| formula | space group | functional | absolute value of the nuclear quadrupole coupling constant of calcium [MHz] | highest zero-field quadrupole resonance frequency of the Ca nuclei [MHz] |
|---|---|---|---|---|
| Ba2CaSe3 | P-3m1, No. 164 | r2SCAN+rVV10 | 0.780 | 0.167 |